First-principles data

| crystal | symmetry | theory | remark | result |
|---|---|---|---|---|
| DyHf₄O₂N₄ | Cmcm | r2SCAN meta-GGA | - | conventional cell volume 539.0 Å³; number of atoms in the cell 44; volume per atom 12.25 Å³ |
| Rb2SeO3 | P321 | r2SCAN meta-GGA | - | conventional cell volume (12 atoms) 259.4 Å³ |
| Zn₂SnGeP₄ | I-4 | DFT-LDA | - | conventional cell volume 326.3 Å³; number of formula units Z 2; volume per atom 20.40 Å³ |
| RhCu3Al8 | C2 | GGA-PBEsol | - | conventional cell volume (Z = 2) 352.6 Å³ |
| CoPt₆Fe₅ | Cmmm | EAM (force field) | - | conventional cell volume 308.2 Å³; number of formula units Z 2 |
| Cu₂SnBi₆ | R-3m | r²SCAN+rVV10 | - | conventional cell volume (hexagonal axes) 809.7 Å³; number of formula units Z 3; volume per atom 29.99 Å³ |
| ZnIn2Te4 | I-4 | PET-OMat-S (machine-learned potential) | - | conventional cell volume (14 atoms) 494.2 Å³ |
| SnPb3O4 | I4mm | MACE-MPA-0 (machine-learned potential) | - | conventional cell volume 352.7 Å³; number of atoms in the cell 16 |
| ZrPCl | P3m1 | PET-OMAD-S+D3(BJ) (machine-learned potential) | - | conventional cell volume (Z = 1) 64.42 Å³ |
| IrGe2 | Fm-3m | MS-PBEl | - | conventional cell volume (Z = 4) 206.8 Å³; volume per atom 17.23 Å³ |
| Na3InBi2 | P21/c | r²SCAN+rVV10 | - | conventional cell volume (Z = 12) 2136 Å³ |
| ScTi3 | Cmcm | GGA-PBEsol | - | conventional cell volume (Z = 4) 289.5 Å³ |
| NbCu4 | I4/m | GGA-PBEsol | - | conventional cell volume (Z = 2) 126.5 Å³ |
| CaAl₂SiSn | P3m1 | r²SCAN+SOC | - | conventional cell volume (Z = 1) 117.7 Å³ |
| Cu5O8 | F-43m | r2SCAN meta-GGA | doubtful | conventional cell volume (52 atoms) 544.4 Å³ |
| PaH₃F₉ | Cc | r²SCAN+rVV10 | - | conventional cell volume (52 atoms) 702.5 Å³ |
| BaTeO3 | R3m | r2SCAN meta-GGA | - | conventional cell volume (hexagonal axes) 277.8 Å³; number of atoms in the cell 15; volume per atom 18.52 Å³ |
| Hf₃TaAl₂ | P-3m1 | GGA-PBEsol | - | conventional cell volume 111.4 Å³; number of atoms in the cell 6 |
| In4N2PAs | I-42m | r2SCAN meta-GGA | - | conventional cell volume 332.1 Å³; number of atoms in the cell 16 |
| Cu8GaAl2 | P-1 | GGA-PBEsol | doubtful: it relaxed to a cell whose proportions differ from the given one's by over 8% | conventional cell volume 133.0 Å³; number of atoms in the cell 11 |
| RuCo₂Si₆ | P-3m1 | MACE-MPA-0 (machine-learned potential) | - | conventional cell volume 123.2 Å³; number of formula units Z 1; volume per atom 13.69 Å³ |
| Cd₃ZnSe₃Te | P3m1 | Stillinger-Weber (force field) | - | conventional cell volume 223.0 Å³; number of formula units Z 1 |
| Rb₅NaS₂Te | P4/mmm | SevenNet-l3i5 (machine-learned potential) | - | conventional cell volume 450.4 Å³; number of atoms in the cell 9 |
| CdAs₂ (cadmium diarsenide) | I4₁22 | r²SCAN+rVV10 | - | conventional cell volume (12 atoms) 298.4 Å³; volume per atom 24.87 Å³ |
| kyawthuite (SbBiO₄) | C2/c | r2SCAN meta-GGA | - | conventional cell volume 323.2 Å³; number of atoms in the cell 24 |
| InAlN2 | R-3m | GGA-PBEsol | - | conventional cell volume (hexagonal axes) 125.1 Å³; number of formula units Z 3 |
| Li₂Ta₄O₁₁ | R-3c | HSE06 hybrid DFT | - | conventional cell volume (hexagonal axes, 102 atoms) 1220 Å³ |
| 211 MAX phase Ti₂AlC | - | MS-PBEl | - | conventional cell volume 112.1 Å³; number of atoms in the cell 8 |
| rhombohedral β-CuCNS | - | DFT-LDA | - | conventional cell volume (hexagonal axes, Z = 3) 191.4 Å³; volume per atom 15.95 Å³ |
| CuPt-type InAlP₂ | - | GGA-PBE | - | conventional cell volume (hexagonal axes) 281.6 Å³; number of formula units Z 3 |
| Cs₂Pd₃Se₄ | Fmmm | GGA-PBE | - | conventional cell volume 1118 Å³; number of atoms in the cell 36; volume per atom 31.06 Å³ |
| PdCuSn₄ | P4/mmm | HSE06 hybrid DFT | - | conventional cell volume 135.1 Å³; number of atoms in the cell 6; volume per atom 22.52 Å³ |